First-principles data

As on S's site in Rb2S2 (space group P-62m) (site 4h at 1/3 2/3 0.18, in the growth that favours it most) was studied in r2SCAN+rVV10 with HSE06 band edges, where its E_f(q = +1, E_F = E_VBM) equals 1.57 eV, its E_f(q = 0, E_F = E_VBM) equals 2.24 eV and its E_f(q = -1, E_F = E_VBM) equals 4.29 eV.
cubic IrPdCuAl (space group F-43m, no. 216) (uniaxial strain ε = +1% along [110]) was studied in HSE06 hybrid DFT, where its volume equals 13.4 Å^3/atom.
tetragonal Ca7Ni4Sn13 (space group P4/m, no. 83) was studied in r2SCAN meta-GGA, where its distance between the nearest nickel and tin atoms equals 2.52 Å, its shortest Sn–Sn bond length equals 2.87 Å and its distance between the nearest calcium and tin atoms equals 3.18 Å.
F-43m AlP(110) on F-43m GaP(110) was studied in r2SCAN+rVV10 (remark: this method missed its lab check), where its conduction band offset (AlP relative to GaP) equals -0.48 eV.
HfGa2-type TiAl2 (at a temperature of 600 K) was studied in r2SCAN meta-GGA, where its median phonon mean free path for heat conduction equals 11 nm, its median speed of heat-carrying phonons equals 3.6 km/s and its median phonon scattering time for heat-carrying modes equals 4.0 ps.
Within r2SCAN meta-GGA, orthorhombic Y6Ru5Au (space group Immm, no. 71) is found to have a DOS(E_F) (with SOC) of 0.51 per eV per atom.
ilmenite-type zinc metagermanate (space group R-3, no. 148) ((0001) biaxial strain, ε_∥ = +2.4%, ε_⊥ = 0) was studied in GGA-PBEsol, where its lowest zone-center optical phonon frequency (negative if imaginary) equals 109.2 cm-1, its relative permittivity ε_r (electronic contribution, averaged over directions) equals 4.680, its mean long-wavelength refractive index equals 2.163 and its linear birefringence (e-ray index minus o-ray index) equals -0.066.
NaYSiS4 (space group P21) (at 300 K) was studied in r2SCAN meta-GGA, where its median phonon mean free path for heat conduction equals 8.8 nm, its median speed of heat-carrying phonons equals 2.3 km/s and its median phonon scattering time for heat-carrying modes equals 3.0 ps.
Within r2SCAN meta-GGA, cubic TiV2Ir(110) (space group F-43m, no. 216) (6.4 Å slab) is found to have a work function of 4.55 eV.
Within r2SCAN+rVV10 with HSE06 band edges, Co(Au) in triclinic Au(SeO3)Cl (space group P-1, no. 2) (atomic position 2i: 0.0, 0.58, 0.19) is found to have a zero-phonon transition energy for electron capture by the q = +1 defect of 2.19 eV, a relaxation energy for electron capture in charge state +1 of 0.28 eV, a mean phonon energy E_ph for capture of an electron by the +1 charge state of 66 meV, a Huang–Rhys factor S (lower bound, electron capture, q = +1) of 4.2, a classical nonradiative multiphonon (NMP) barrier for electron capture in charge state +1 of 3.27 eV and a PL band maximum ħω_max for radiative capture of a CBM electron in charge state +1 of 1.91 eV.
hexagonal Y2CSb (space group P63/mmc, no. 194) was studied in r2SCAN meta-GGA, where its volume-specific absorption cross-section σ_abs/V of a small sphere in H₂O (400–700 nm) equals 26 μm²/μm³ and its volume-specific absorption cross-section σ_abs/V of a small sphere in H₂O (700–1350 nm) equals 6.2 μm²/μm³.
rhombohedral thallium(III) bromide (space group R-3, no. 148) was studied in r2SCAN+rVV10, where its average electron effective mass equals 0.42 m₀.
Within r2SCAN meta-GGA, tetragonal YPt2Zn2 (space group I4/mmm, no. 139) is found to have a volume of 18.1 Å^3/atom.
Within HSE06 hybrid DFT, tetragonal CuAl3As2Te2 (space group P-4m2, no. 115) is found to have a formation energy per atom of -0.55 eV atom⁻¹.
Within r2SCAN meta-GGA, SrFePdAl5 (space group Imm2) is found to have a ρλ product along the least favorable axis of 30.0 ×10⁻¹⁶ Ω m² and a spin polarization of the current of 49 %.
tetragonal Pd2PtZn (space group P4/mmm, no. 123) was studied in r2SCAN meta-GGA, where its electric field gradient V_zz at Pd equals 3.70 ×10²¹ V/m², its asymmetry parameter of the electric field gradient at Pd equals 0.00, its unsigned quadrupole coupling constant (QCC) of Pd equals 59.0 MHz, its highest-frequency Pd NQR line equals 17.7 MHz, its electric field gradient V_zz at Zn equals -1.12 ×10²¹ V/m² and its asymmetry parameter of the electric field gradient at Zn equals 0.00.